Computed values

1. a-Te33.33O66.67, W_Te: hybrid DFT (HSE06) (remark: this method failed its lab check; a learned potential made the glass) standard deviation over sites of the transition level above valence band (+2/+1) 0.21 eV
2. a-Sn33.33O66.67, As_Sn: hybrid DFT (HSE06) (remark: this method failed its lab check; a learned potential made the glass; often metastable) standard deviation over sites of the transition level above valence band (+1/0) 0.21 eV, standard deviation over sites of the transition level above valence band (0/-1) 0.38 eV, standard deviation over sites of the transition level above valence band (+1/-1) 0.17 eV
3. a-La40O60, Ca_i: hybrid DFT (HSE06) (remark: this method failed its lab check; a learned potential made the glass; the carrier often lies away from the defect) standard deviation over sites of the transition level above valence band (+2/0) 0.12 eV
4. a-Ta28.57O71.43, I_O: hybrid DFT (HSE06) (remark: this method failed its lab check; a learned potential made the glass) standard deviation over sites of the transition level above valence band (+1/0) 0.10 eV, standard deviation over sites of the transition level above valence band (0/-1) 0.10 eV
5. amorphous Si3N4, Sr on Si's site: hybrid DFT (HSE06) (remark: this method failed its lab check in oxides; a learned potential made the glass) standard deviation over sites of the transition level above valence band (-1/-2) 0.34 eV, standard deviation over sites of the transition level above valence band (0/-2) 0.56 eV
6. a-Si40N40O20, Au_i: hybrid DFT (HSE06) (remark: this method failed its lab check in oxides; a learned potential made the glass; often metastable; the carrier often lies away from the defect) standard deviation over sites of the transition level above valence band (+2/+1) 0.46 eV
7. a-Zn20Sn20O60, Ti_Sn: hybrid DFT (HSE06) (remark: this method failed its lab check; a learned potential made the glass) standard deviation over sites of the transition level above valence band (+1/0) 0.22 eV
8. a-Si33.33O66.67, C_Si: hybrid DFT (HSE06) (remark: this method failed its lab check; a learned potential made the glass; HSE06 spreads holes too much in silica; often metastable) standard deviation over sites of the transition level above valence band (0/-1) 0.54 eV
9. a-Hf16.67Si16.67O66.67, Ir_Hf: hybrid DFT (HSE06) (remark: this method failed its lab check; a learned potential made the glass) standard deviation over sites of the transition level above valence band (+1/0) 0.33 eV, standard deviation over sites of the transition level above valence band (0/-1) 0.29 eV, standard deviation over sites of the transition level above valence band (-1/-2) 0.66 eV, standard deviation over sites of the transition level above valence band (-2/-3) 0.29 eV, standard deviation over sites of the transition level above valence band (-1/-3) 0.33 eV
10. a-Ga40O60, Hf_Ga: hybrid DFT (HSE06) (remark: this method failed its lab check; a learned potential made the glass; the carrier often lies away from the defect; often metastable) standard deviation over sites of the transition level above valence band (+1/-1) 0.20 eV
11. a-Zr18.18Al18.18O63.64, P_O: hybrid DFT (HSE06) (remark: this method failed its lab check; a learned potential made the glass) standard deviation over sites of the transition level above valence band (+1/0) 0.50 eV, standard deviation over sites of the transition level above valence band (0/-1) 0.33 eV, standard deviation over sites of the transition level above valence band (+1/-1) 0.39 eV
12. a-Zr16.67Si16.67O66.67, B_Si: hybrid DFT (HSE06) (remark: this method failed its lab check; a learned potential made the glass) standard deviation over sites of the transition level above valence band (0/-1) 0.24 eV